Computed values

At the HSE06 level, ordered CuAlSe1.5S0.5 in C2 shows a calculated band gap of 2.51 eV.

At the r2SCAN level, BaZnSi3O8 in P-1 (at T = 300 K) shows a heat-carrier mean free path (median) of 16 nm, a median group velocity of heat-carrying phonons of 2.4 km/s and a median τ of heat-carrying phonons of 5.8 ps.

According to HSE06+D3, PoSe2 in C2/m has a calculated band gap of 0.88 eV.

According to r2SCAN, Mg2Pd3In2 in R-3m has a dNN(Pd–In) of 2.69 angstrom and a dNN(Mg–Pd) of 2.73 angstrom.

According to HSE06+SOC, electron transport in C4H12CaO10 in P-1 (remark: The electrons are so heavy that they may hop rather than move in bands, which the calculation assumes) has a peak relaxation-time-normalized power factor at 300 K of 5.4 ×10¹⁰ W/(m K² s), a peak relaxation-time-normalized power factor at 600 K of 7.8 ×10¹⁰ W/(m K² s) and a peak relaxation-time-normalized power factor at 900 K of 7.9 ×10¹⁰ W/(m K² s).

According to r2SCAN+rVV10, C17H17NO2S in P-1 has a formation energy of -0.12 eV/atom.

At the r2SCAN level, CrFe3B2 in Fmm2 shows a formation energy of -0.17 eV/atom.

According to LDA, a free-standing 2D crystal of ordered W0.5Mo0.5S1.5Te0.5 in Pm (layer count 1) (remark: doubtful) has a CBM depth below vacuum of 3.77 eV.

According to r2SCAN, LaPtO3 in Pbcm has a shear modulus G of 46.6 GPa, a modulus of elasticity of 123 GPa, a Poisson's coefficient ν of 0.32, a mass density of 8.47 g cm⁻³, a K of 111 GPa and a universal elastic anisotropy index of 0.46.

At the r2SCAN+U level, Co3Al2Si3O12 garnet shows an O 2p electron count per atom (filled states) of 5.2 and an occupied O 2p band center relative to the valence band maximum of -3.73 eV.

According to r2SCAN, LiFe2Ru6Al3 in Immm has an atomic volume of 13.0 Å^3/atom.

At the r2SCAN level, LaMg2VN4 in Pmn21 (at 300 K) shows a median speed of the phonons responsible for heat conduction along the easiest heat-flow direction of 2.6 km/s and a median τph (heat carriers, highest-κ direction) of 23 ps.

At the r2SCAN level, Ti5NiSn2 in Pm shows an EFG tensor eigenvalue Vzz for Ni of -1.23 ×10²¹ V/m², a nickel electric field gradient (EFG) asymmetry parameter of 1, a size of the Ni NMR quadrupolar coupling CQ of 4.83 MHz and a highest NQR transition frequency for Ni of 2.79 MHz.

According to r2SCAN, L12 AgAu3 has an incompressibility of 140 GPa.

At the r2SCAN level, LaCuSi in P63/mmc (-4.5% uniaxial strain along [11-20]) shows a lowest ω_opt(Γ) (< 0 if imaginary) of 75.94 cm-1.

At the r2SCAN level, Sr3Ag2Au4 in C2/m shows a D(EF) with spin-orbit interaction of 0.32 per eV per atom.